| Crystal | Symmetry | Functional | Field gradient Vzz (Sr) [×10²¹ V/m²] | Field gradient's asymmetry (Sr) | Quadrupole coupling size (Sr) [MHz] | Highest NQR line (Sr) [MHz] |
|---|---|---|---|---|---|---|
| strontium gold fluoride SrAuF₆ | No. 2 | r2SCAN meta-GGA | -5.81 | 0.31 | 42.9 | 7.09 |